Computed values

Q: What does r2SCAN give for BaIn2Pt2 [C2/c]?
A: The unscreened Drude plasma frequency ħω_p is 3.72 eV, the minimum Drude plasma frequency over polarization directions is 3.06 eV, the lowest volume plasmon energy Ep is 10.36 eV, the negative of the ratio of the real to the imaginary part of the permittivity at 633 nm is 0.52, the solar absorptance at zero transmittance is 42 % and the luminous transmittance T_lum for a 10 nm thin film is 39 %.

Task: estimate the r2SCAN result for Mg3Pt2RhY3 [P-62m].
Answer: unscreened Drude plasma frequency ħω_p 3.10 eV, minimum Drude plasma frequency over polarization directions 2.65 eV, lowest volume plasmon energy Ep 11.65 eV, negative of the ratio of the real to the imaginary part of the permittivity at 633 nm 0.48, solar absorptance at zero transmittance 39 % and luminous transmittance T_lum for a 10 nm thin film 35 %

Task: estimate the r2SCAN result for GeRh2Ta [I4/mmm].
Answer: unscreened Drude plasma frequency ħω_p 4.35 eV, minimum Drude plasma frequency over polarization directions 4.17 eV, lowest volume plasmon energy Ep 17.95 eV, solar absorptance at zero transmittance 46 %, luminous transmittance T_lum for a 10 nm thin film 20 % and hyperbolic bandwidth 0.00 eV

Q: What does r²SCAN+rVV10 give for Cl2Po2Th [C2/m]?
A: The unscreened Drude plasma frequency ħω_p is 3.63 eV, the minimum Drude plasma frequency over polarization directions is 0.13 eV, the lowest volume plasmon energy Ep is 3.79 eV, the width of the transparent region above the plasmon frequency is 0.00 eV and the solar absorptance at zero transmittance is 61 %.

Task: estimate the r2SCAN result for IrRu2Zr3 [P4/mmm].
Answer: unscreened Drude plasma frequency ħω_p 4.63 eV, minimum Drude plasma frequency over polarization directions 4.11 eV, lowest volume plasmon energy Ep 11.70 eV, solar absorptance at zero transmittance 43 %, luminous transmittance T_lum for a 10 nm thin film 27 % and hyperbolic bandwidth 0.00 eV

Q: What does r2SCAN give for Au4CaZn [Cmcm]?
A: The unscreened Drude plasma frequency ħω_p is 5.73 eV, the minimum Drude plasma frequency over polarization directions is 5.37 eV, the negative of the ratio of the real to the imaginary part of the permittivity at 633 nm is 1.5, the solar absorptance at zero transmittance is 24 %, the luminous transmittance T_lum for a 10 nm thin film is 35 % and the hyperbolic bandwidth is 0.00 eV.

Q: What does r²SCAN+rVV10 give for BiSbTh [P4/nmm]?
A: The unscreened Drude plasma frequency ħω_p is 4.77 eV, the minimum Drude plasma frequency over polarization directions is 3.20 eV, the lowest volume plasmon energy Ep is 15.02 eV, the solar absorptance at zero transmittance is 46 %, the luminous transmittance T_lum for a 10 nm thin film is 21 % and the hyperbolic bandwidth is 0.00 eV.

Task: estimate the r2SCAN result for Ga4InNi [P2_1/m].
Answer: unscreened Drude plasma frequency ħω_p 6.40 eV, minimum Drude plasma frequency over polarization directions 5.31 eV, lowest volume plasmon energy Ep 13.80 eV, negative of the ratio of the real to the imaginary part of the permittivity at 633 nm 0.73, solar absorptance at zero transmittance 24 % and luminous transmittance T_lum for a 10 nm thin film 13 %

Task: estimate the r2SCAN result for BCaNRh [P4/nmm].
Answer: unscreened Drude plasma frequency ħω_p 4.82 eV, minimum Drude plasma frequency over polarization directions 0.52 eV, lowest volume plasmon energy Ep 13.76 eV, solar absorptance at zero transmittance 43 % and hyperbolic bandwidth 1.13 eV

Task: estimate the r2SCAN result for Ca2Ir3P4Rh [P-4m2].
Answer: unscreened Drude plasma frequency ħω_p 3.81 eV, minimum Drude plasma frequency over polarization directions 1.81 eV, lowest volume plasmon energy Ep 20.01 eV, negative of the ratio of the real to the imaginary part of the permittivity at 633 nm 0.31, solar absorptance at zero transmittance 44 % and luminous transmittance T_lum for a 10 nm thin film 36 %

Task: estimate the r2SCAN result for Sr2ScIr4Ge3 [P-4m2].
Answer: unscreened Drude plasma frequency ħω_p 3.28 eV, minimum Drude plasma frequency over polarization directions 2.88 eV, lowest volume plasmon energy Ep 14.79 eV, solar absorptance at zero transmittance 51 %, luminous transmittance T_lum for a 10 nm thin film 32 % and hyperbolic bandwidth 0.00 eV

Task: estimate the r2SCAN result for Y2Ni3P4 [P-4m2].
Answer: unscreened Drude plasma frequency ħω_p 3.50 eV, minimum Drude plasma frequency over polarization directions 2.81 eV, lowest volume plasmon energy Ep 18.60 eV, solar absorptance at zero transmittance 50 %, luminous transmittance T_lum for a 10 nm thin film 33 % and hyperbolic bandwidth 0.00 eV

Q: What does r2SCAN give for MgZrPtAu [F-43m]?
A: The unscreened Drude plasma frequency ħω_p is 5.84 eV, the lowest volume plasmon energy Ep is 12.43 eV, the negative of the ratio of the real to the imaginary part of the permittivity at 633 nm is 0.39, the solar absorptance at zero transmittance is 38 %, the luminous transmittance T_lum for a 10 nm thin film is 42 % and the average interband dielectric loss factor ε″ over the 800–2500 nm band is 28.

Task: estimate the r2SCAN result for CrIr3 [P63/mmc].
Answer: unscreened Drude plasma frequency ħω_p 6.35 eV, minimum Drude plasma frequency over polarization directions 6.02 eV, solar absorptance at zero transmittance 35 %, luminous transmittance T_lum for a 10 nm thin film 7 %, hyperbolic bandwidth 0.00 eV and average interband dielectric loss factor ε″ over the 800–2500 nm band 34

Q: What does r2SCAN give for Y4SiS3 [I4/mmm]?
A: The unscreened Drude plasma frequency ħω_p is 4.57 eV, the minimum Drude plasma frequency over polarization directions is 4.04 eV, the lowest volume plasmon energy Ep is 17.13 eV, the solar absorptance at zero transmittance is 53 %, the luminous transmittance T_lum for a 10 nm thin film is 54 % and the hyperbolic bandwidth is 0.00 eV.

Q: What does r2SCAN give for Ba3InAlSn2 [Imm2]?
A: The unscreened Drude plasma frequency ħω_p is 1.97 eV, the minimum Drude plasma frequency over polarization directions is 0.66 eV, the lowest volume plasmon energy Ep is 10.05 eV, the threshold photon energy ħω_ib for interband absorption is 0.34 eV, the solar absorptance at zero transmittance is 58 % and the luminous transmittance T_lum for a 10 nm thin film is 28 %.